Calculated properties

We ran PET-OMat-S (machine-learned potential) on hcp zinc metal (P63/mmc, no. 194) (remark: doubtful: it relaxed to a cell whose proportions differ from the given one's by over 8%) and found that its unit cell volume (2 atoms) is 30.13 Å³.
We ran DFT-PBEsol on Nb4Mo3Cr (P4/mmm, no. 123) and found that its unit cell volume (Z = 1) is 126.8 Å³.
When V2HfTa2C5 (Imm2, no. 44) is calculated with DFT-PBE, the unit cell volume (20 atoms) is 213.8 Å³.
When Cd3Se2Te (Imm2, no. 44) is calculated with DFT-HSE06, the unit cell volume is 371.9 Å³ and the number of atoms in the cell is 12.
We ran DFT-HSE06 on Cd2HgZnS4 (R3m) and found that its unit cell volume (hexagonal axes) is 580.3 Å³ and its number of formula units Z is 3.
We ran SevenNet-0 (machine-learned potential) on CaCd2As2 (P-3m1) and found that its unit cell volume (5 atoms) is 125.1 Å³ and its volume per atom is 25.01 Å³.
We ran rev-vdW-DF2 on InGaO2 (P4mm, no. 99) and found that its unit cell volume is 65.11 Å³, its number of formula units Z is 1 and its volume per atom is 16.28 Å³.
We ran r²SCANh on strontium zincate (SrZnO2) (Pnma, no. 62) and found that its unit cell volume is 218.7 Å³ and its number of formula units Z is 4.
When Ag3PrBi2 (P-3m1) is calculated with DFT-PBEsol, the unit cell volume (Z = 1) is 141.0 Å³.
When Sr2ZrTiO6 (P4/mmm, no. 123) is calculated with PBEsol+U, the unit cell volume is 130.6 Å³ and the number of formula units Z is 1.
We ran DFT-HSE06 on In2BiSb (P-4m2) and found that its unit cell volume (Z = 1) is 146.8 Å³.
We ran DFT-r2SCAN on AuCu5Sn6 (P-3m1, no. 164) and found that its unit cell volume (12 atoms) is 232.0 Å³ and its volume per atom is 19.33 Å³.
When Fe4AlGeO8 (P21) is calculated with DFT-r2SCAN, the unit cell volume (56 atoms) is 575.7 Å³.
We ran DFT-r2SCAN on BaAl2ZrO6 (C2/c, no. 15) and found that its unit cell volume (Z = 4) is 541.6 Å³.
We ran DFT-r2SCAN on RuInSe4 (P21/c, no. 14) and found that its unit cell volume (12 atoms) is 264.3 Å³ and its volume per atom is 22.03 Å³.
We ran DFT-HSE06 on MoRh (P4/mmm) and found that its unit cell volume is 28.47 Å³ and its number of atoms in the cell is 2.